With DFT (r2SCAN), we obtain for tetragonal Sc$_5$SiS$_4$ [I4/m, no. 87] a volume of the conventional unit cell (20 atoms) of 366.0 Å³ and a volume per atom of 18.30 Å³.
With DFT (PBEsol), we obtain for Co2ZnGe [P4/mmm] a volume of the conventional unit cell (Z = 1) of 45.66 Å³.
With DFT (PBEsol), we obtain for tetragonal InSi$_5$ [P4/mmm, no. 123] a volume of the conventional unit cell of 98.58 Å³ and a number of atoms in the cell of 6.
With DFT (r2SCAN), we obtain for cubic La$_3$BeO [Pm-3m, no. 221] a volume of the conventional unit cell of 124.2 Å³ and a number of atoms in the cell of 5.